First-principles data

With HSE06 with independent particles, we obtain for NaCuO2 (space group No. 12) an electronic contribution to the relative permittivity from HSE06 bands at the independent-particle level of 4.47.